Calculated properties

We ran r2SCAN on TiSb12O20 [I23, No. 197] and found that its V/N is 15.1 A^3/atom. When Ti6BiSb [Pm-3, No. 200] is calculated with PBE, the V/N is 18.2 A^3/atom. We ran r2SCAN on magnesium monofluoride [P4/nmm, No. 129] and found that its V/N is 14.4 A^3/atom. When K2NiCoF6 [P4/mmm, No. 123] is calculated with PBE, the V/N is 13.7 A^3/atom.